DFT results

Compound  Space group  System  Theory  Work function Φ [eV]
HfNb$_{2}$Si$_{2}$  -  (100)-oriented film, thickness: approx. 10 Å, indexing: ordered cell, substitution: Ta for outermost Nb  DFT-HSE06  4.33
VPdS2  P-6m2  (11-20) surface, 4.6 Å film  DFT-HSE06  4.83
Sc$_{3}$Ru$_{2}$Pt  -  (101)-oriented film, ≈12-Å-thick layer, film plane {310} in the underlying cubic frame, outermost Ru exchanged for Fe  DFT-r2SCAN  3.25
NaBa$_{5}$GeBiO$_{2}$(141) slab  Pnnm, no. 58  -  DFT-r2SCAN  1.71
FeCoB$_{2}$(210) slab  P2$_{1}$/m, no. 11  -  DFT-r2SCAN  5.15
Li$_{2}$AuGe(100) slab  F$\bar{4}$3m, no. 216  terminated by LiGe over LiAu  DFT-r2SCAN  3.75
Rh$_{2}$InSn(100) slab  I4/mmm, no. 139  thickness t = 6.5 Å  DFT-HSE06  4.53
Sr$_{2}$Cu$_{5}$Al$_{5}$(100) slab  Cmmm, no. 65  -  DFT-r2SCAN  3.68